Q: What does r²SCAN, intrinsic part, bands filled at 300 K give for Hf3ZnN in Cmcm?
A: The spin Hall conductivity in r2SCAN with the spin along its own flow is 61 ħ/e S/cm and the spin Hall conductivity in r2SCAN is -86 ħ/e S/cm.